First-principles data

r2SCAN+rVV10 predicts that ordered HfSSe₀.₅Te₀.₅ (space group P3m1, no. 156) (remark: without LO-TO splitting) has a top zone-centre optical mode of 311 cm^-1.
r2SCAN predicts that Ti₂IrPd (space group P4/mmm, no. 123) has a position of the reflectivity dip of 560 nm and a minimum reflectance of the dip of 49 %.
r2SCAN shifted to the HSE06 gap gives TlSr₂NdCu₂O₇ (space group Pmm2, no. 25) (remark: 4f levels left out) a calculated absorption onset relative to the band gap of 0.69 eV, a photon energy at which the direct absorption coefficient reaches 10 μm⁻¹ of 3.24 eV, a direct optical absorption coefficient α at λ = 589 nm of 0.00 per μm and an ideal PCE at 0.5 μm absorber thickness (direct transitions only) of 3.5 %.
r2SCAN+rVV10 gives C10H12ClN3O3S (space group Cc) a magnitude of CQ(Cl) of 5.00 MHz and a highest nuclear quadrupole resonance frequency of chlorine of 2.64 MHz.
r2SCAN predicts that CuRhSnS₄ (space group Imma, no. 74) has a high-frequency relative permittivity of 11.2, an ε_ion of 2.77, an index of refraction (n) of 3.34, an optical anisotropy Δn of 0.089, a below-gap reflectance of 0.291 and an electronic polarizability of 24.1 Å³ per formula unit.
r2SCAN+SOC gives ErP (space group Fm-3m, no. 225) (remark: The undoped crystal's own electrons and holes change the coefficient by 10 μV/K or more up to 10²⁰ per cm³ at 300 K, up to 10²¹ at 600 K and up to 10²¹ at 900 K, and the second set's often at heavier doping and lower temperature too. Those values, of which some even have their sign reversed, hang on the overlap, and on giving electrons and holes the same relaxation time. r2SCAN can close a real gap. In the DFT code and without spin-orbit coupling, HSE06 gives these bands no gap) a Seebeck coefficient at zero doping and T = 300 K of -5 μV K⁻¹, a Seebeck coefficient at zero doping and T = 600 K of -9 μV K⁻¹ and a Seebeck coefficient at zero doping and T = 900 K of -13 μV K⁻¹.
r2SCAN+rVV10 predicts that Rb3Pu3SnTe8 (space group R-3m) has a first-neighbor distance r(Sn–Te) of 3.04 Å, a first-neighbor distance r(Pu–Te) of 3.12 Å and a first-neighbor distance r(Rb–Te) of 3.62 Å.
CCSD(T) embedded in RPA+ gives interstitial B diffusion in GaAs (zinc-blende, singly positive) (remark: The region's orbitals weren't clearly set apart from the rest in both structures, so the two regions may not be alike) a three-dimensional diffusion barrier of 0.71 eV.